formula, symmetry, system, theory, remark, E_f [eV/atom], lab value
KIrS2, R-3m, -, DFT (PBEsol), -, -0.48, -
tetragonal Ca5Ag2Sb, I4/mcm, -, r2SCAN meta-GGA, -, -0.54, -
monoclinic CaCuBiTe3, P21/m, -, PET-OMat-S (machine-learned potential), -, -0.60, -
tetragonal AgZnBiO4, I-4, -, MACE-MPA-0 (machine-learned potential), doubtful: it relaxed to a cell whose proportions differ from the given one's by over 8%, -0.85, -
cubic Pt2Li, Fd-3m, -, r2SCAN meta-GGA, -, -0.46, -
CaZnAsH, R-3m, -, N12, -, -0.52, -
Ga7N2P5, R3m, -, optB88-vdW, doubtful: it includes the strain energy of another functional's geometry, -0.29, -
AgMn4O8, I4/m, -, r2SCAN meta-GGA, -, -1.84, -
PtCoGeSi, Pm, -, SCAN, doubtful: it includes the strain energy of another functional's geometry, -0.56, -
tetragonal Tl2SeBr2Cl4, I4/mmm, -, r2SCAN+rVV10, -, -0.77, -
monoclinic Mg8Pt2Sn, C2/m, -, r2SCAN meta-GGA, -, -0.48, -
triclinic Ag2PdIrF8, P-1, -, r2SCAN meta-GGA, -, -1.44, -
K3Ta2AsS11, Cc, -, r2SCAN0, -, -1.02, -
rhombohedral WNi2Si3, R3m, -, BEEF-vdW, doubtful: it includes the strain energy of another functional's geometry, -0.09, -
monoclinic Sn2Pt3SSe9, Cm, -, r2SCAN+D3(BJ), -, -0.47, -
antiperovskite Co3CuN, -, -, r2SCAN meta-GGA, -, 0.05, -
triclinic Ga24RuB7N32, P1, -, r2SCAN meta-GGA, -, -0.54, -
monoclinic La3Pd2Sn4, C2/m, -, r2SCAN meta-GGA, -, -0.90, -
monoclinic ordered GeS0.5Se1.5, Pm, -, rev-vdW-DF2, -, -0.17, -
orthorhombic Fe2CoB, Pnma, -, r2SCAN meta-GGA, -, -0.12, -
EuGd3S4, R-3m, -, r2SCAN meta-GGA, -, -2.32, -
cubic AmTe, Fm-3m, -, r2SCAN+rVV10, -, -1.71, -
wolframite-type InTaO4, -, -, r2SCAN meta-GGA, -, -2.63, -
rhombohedral ordered Mg0.5Cd0.5S0.75Se0.25, R3m, -, PET-OMat-S (machine-learned potential), -, -1.00, -
monoclinic Cd2In2BiSbSe2, Pm, superlattice with a 2 + 2 repeat, PET-OMat-S (machine-learned potential), -, -0.30, -
tetragonal Ca3In2O6, I4/mmm, -, HSE06 hybrid DFT, -, -2.21, -
triclinic In5Ga2, P-1, -, r2SCAN meta-GGA, -, 0.05, -
triclinic Y2SbO5, P-1, -, r2SCAN+rVV10, -, -3.05, -
monoclinic KOH, P21/c, -, r2SCAN meta-GGA, -, -1.44, KOH (P21/m): formation enthalpy -424.7 kJ/mol (298 K)
monoclinic Ca2PdGe, P21/m, -, r2SCAN meta-GGA, -, -0.73, -
trigonal Co2Al2Si, P-3m1, -, HSE06 hybrid DFT, -, -0.34, -
orthorhombic InS, -, -, PET-OMAD-S (machine-learned potential), -, -0.54, "formation enthalpy -33.6 kcal/mol (298 K, combustion calorimetry)"